Computed values

compound	space group	system	functional	remark	result
Ca2TiO4	Fddd	electrons	r2SCAN + SOC	-	peak thermoelectric power factor per relaxation time at 300 K 3.4 ×10¹⁰ W/(m K² s); peak thermoelectric power factor per relaxation time at 600 K 9.0 ×10¹⁰ W/(m K² s); peak thermoelectric power factor per relaxation time at 900 K 15 ×10¹⁰ W/(m K² s)
monoclinic TmP₅	#11	holes	HSE	-	max. power factor/τ (Seebeck magnitude ≥ 100 μV/K, T = 300 K) 3.3 ×10¹⁰ W/(m K² s); max. power factor/τ (Seebeck magnitude ≥ 100 μV/K, T = 600 K) 15 ×10¹⁰ W/(m K² s)
SrScO(AsO4)	C2/c	electrons	r2SCAN + SOC	-	peak thermoelectric power factor per relaxation time at 300 K 2.9 ×10¹⁰ W/(m K² s); peak thermoelectric power factor per relaxation time at 600 K 7.9 ×10¹⁰ W/(m K² s); peak thermoelectric power factor per relaxation time at 900 K 14 ×10¹⁰ W/(m K² s)
rhombohedral Ag₃Bi₃TiS₈	#166	holes	r2SCAN + SOC	The undoped crystal's own electrons and holes change the coefficient by 10 μV/K or more up to 10¹⁸ per cm³ at 600 K and up to 10¹⁹ at 900 K, and the second set's often at heavier doping and lower temperature too. Those values hang on the gap, and on giving electrons and holes the same relaxation time. r2SCAN usually makes a gap too narrow. HSE06 gives these bands a gap of 0.89 eV	max. power factor/τ (Seebeck magnitude ≥ 100 μV/K, T = 300 K) 11 ×10¹⁰ W/(m K² s)
trigonal Hg₃SiS₂F₆	#164	holes	r2SCAN + SOC	-	peak thermoelectric power factor per relaxation time at 300 K 14 ×10¹⁰ W/(m K² s); peak thermoelectric power factor per relaxation time at 600 K 22 ×10¹⁰ W/(m K² s); peak thermoelectric power factor per relaxation time at 900 K 23 ×10¹⁰ W/(m K² s)
monoclinic SnTa₂O₆	#12	holes	r2SCAN + SOC	-	peak thermoelectric power factor per relaxation time at 300 K 15 ×10¹⁰ W/(m K² s); peak thermoelectric power factor per relaxation time at 600 K 32 ×10¹⁰ W/(m K² s); peak thermoelectric power factor per relaxation time at 900 K 43 ×10¹⁰ W/(m K² s)
rhombohedral BaSnF₆	#148	holes	r2SCAN + SOC	The holes are so heavy that they may hop rather than move in bands, which the calculation assumes	peak thermoelectric power factor per relaxation time at 300 K 13 ×10¹⁰ W/(m K² s); peak thermoelectric power factor per relaxation time at 600 K 16 ×10¹⁰ W/(m K² s); peak thermoelectric power factor per relaxation time at 900 K 17 ×10¹⁰ W/(m K² s)
orthorhombic La₂(CN₂)NCl	#65	electrons as charge carriers	HSE06 + SOC	-	peak thermoelectric power factor per relaxation time at 300 K 6.1 ×10¹⁰ W/(m K² s); peak thermoelectric power factor per relaxation time at 600 K 16 ×10¹⁰ W/(m K² s); peak thermoelectric power factor per relaxation time at 900 K 23 ×10¹⁰ W/(m K² s)
cubic SrLa₂O₄	#227	electrons as charge carriers	r2SCAN + SOC	-	peak thermoelectric power factor per relaxation time at 300 K 7.8 ×10¹⁰ W/(m K² s); peak thermoelectric power factor per relaxation time at 600 K 25 ×10¹⁰ W/(m K² s); peak thermoelectric power factor per relaxation time at 900 K 45 ×10¹⁰ W/(m K² s)
Zr3SnO8	P-43m	electrons	r2SCAN + SOC	-	peak thermoelectric power factor per relaxation time at 300 K 17 ×10¹⁰ W/(m K² s); peak thermoelectric power factor per relaxation time at 600 K 38 ×10¹⁰ W/(m K² s); peak thermoelectric power factor per relaxation time at 900 K 40 ×10¹⁰ W/(m K² s)
rhombohedral Ge₄TeSe₃	#160	holes	HSE06 + SOC	-	max. power factor/τ (Seebeck magnitude ≥ 100 μV/K, T = 300 K) 4.6 ×10¹⁰ W/(m K² s); max. power factor/τ (Seebeck magnitude ≥ 100 μV/K, T = 600 K) 31 ×10¹⁰ W/(m K² s)
monoclinic BaP₃	#12	electrons as charge carriers	HSE06 + SOC	-	peak thermoelectric power factor per relaxation time at 300 K 4.9 ×10¹⁰ W/(m K² s); peak thermoelectric power factor per relaxation time at 600 K 12 ×10¹⁰ W/(m K² s); peak thermoelectric power factor per relaxation time at 900 K 21 ×10¹⁰ W/(m K² s)
monoclinic SrMgP₂O₇	#14	electrons as charge carriers	HSE06 + SOC	-	peak thermoelectric power factor per relaxation time at 300 K 2.9 ×10¹⁰ W/(m K² s); peak thermoelectric power factor per relaxation time at 600 K 8.1 ×10¹⁰ W/(m K² s); peak thermoelectric power factor per relaxation time at 900 K 14 ×10¹⁰ W/(m K² s)
orthorhombic Ba₃SnO₄	#31	holes	HSE06 + SOC	-	peak thermoelectric power factor per relaxation time at 300 K 7.1 ×10¹⁰ W/(m K² s); peak thermoelectric power factor per relaxation time at 600 K 19 ×10¹⁰ W/(m K² s); peak thermoelectric power factor per relaxation time at 900 K 31 ×10¹⁰ W/(m K² s)
monoclinic Sn₄TeSe₂S	#10	holes	HSE06 + SOC	-	peak thermoelectric power factor per relaxation time at 300 K 24 ×10¹⁰ W/(m K² s); peak thermoelectric power factor per relaxation time at 600 K 71 ×10¹⁰ W/(m K² s); peak thermoelectric power factor per relaxation time at 900 K 120 ×10¹⁰ W/(m K² s)
cubic Ag₃PS₄	#218	holes	HSE06 + SOC	-	peak thermoelectric power factor per relaxation time at 300 K 22 ×10¹⁰ W/(m K² s); peak thermoelectric power factor per relaxation time at 600 K 50 ×10¹⁰ W/(m K² s); peak thermoelectric power factor per relaxation time at 900 K 68 ×10¹⁰ W/(m K² s)
tellurite (TeO₂)	-	holes	r2SCAN + SOC	-	peak thermoelectric power factor per relaxation time at 300 K 4.7 ×10¹⁰ W/(m K² s); peak thermoelectric power factor per relaxation time at 600 K 13 ×10¹⁰ W/(m K² s); peak thermoelectric power factor per relaxation time at 900 K 20 ×10¹⁰ W/(m K² s)
post-perovskite CaPtO₃	-	holes	HSE06 + SOC	-	peak thermoelectric power factor per relaxation time at 300 K 26 ×10¹⁰ W/(m K² s); peak thermoelectric power factor per relaxation time at 600 K 39 ×10¹⁰ W/(m K² s); peak thermoelectric power factor per relaxation time at 900 K 41 ×10¹⁰ W/(m K² s)
Cu2CdSnTe2S2	Fmm2	electrons	HSE06 + SOC	-	peak thermoelectric power factor per relaxation time at 300 K 2.8 ×10¹⁰ W/(m K² s); peak thermoelectric power factor per relaxation time at 600 K 8.7 ×10¹⁰ W/(m K² s); peak thermoelectric power factor per relaxation time at 900 K 16 ×10¹⁰ W/(m K² s)
monoclinic CaMoN₃	#12	holes	r2SCAN + SOC	The undoped crystal's own electrons and holes change the coefficient by 10 μV/K or more up to 10¹⁹ per cm³ at 900 K, and the second set's often at heavier doping and lower temperature too. Those values hang on the gap, and on giving electrons and holes the same relaxation time. r2SCAN usually makes a gap too narrow. HSE06 gives these bands a gap of 1.73 eV	peak thermoelectric power factor per relaxation time at 300 K 34 ×10¹⁰ W/(m K² s); peak thermoelectric power factor per relaxation time at 600 K 39 ×10¹⁰ W/(m K² s); peak thermoelectric power factor per relaxation time at 900 K 39 ×10¹⁰ W/(m K² s)
CsBiO2	C2/c	electrons	HSE06 + SOC	-	peak thermoelectric power factor per relaxation time at 300 K 10 ×10¹⁰ W/(m K² s); peak thermoelectric power factor per relaxation time at 600 K 26 ×10¹⁰ W/(m K² s); peak thermoelectric power factor per relaxation time at 900 K 38 ×10¹⁰ W/(m K² s)
trigonal Sb₂Te₃	#164	holes	HSE06 + SOC	-	peak thermoelectric power factor per relaxation time at 300 K 13 ×10¹⁰ W/(m K² s)
trigonal BiInWO₆	#163	holes	HSE06 + SOC	-	max. power factor/τ (Seebeck magnitude ≥ 100 μV/K, T = 300 K) 2.9 ×10¹⁰ W/(m K² s); max. power factor/τ (Seebeck magnitude ≥ 100 μV/K, T = 600 K) 8.1 ×10¹⁰ W/(m K² s); max. power factor/τ (Seebeck magnitude ≥ 100 μV/K, T = 900 K) 20 ×10¹⁰ W/(m K² s)
Zn2P2S6	C2/m	electrons	HSE06 + SOC	-	peak thermoelectric power factor per relaxation time at 300 K 22 ×10¹⁰ W/(m K² s); peak thermoelectric power factor per relaxation time at 600 K 54 ×10¹⁰ W/(m K² s); peak thermoelectric power factor per relaxation time at 900 K 80 ×10¹⁰ W/(m K² s)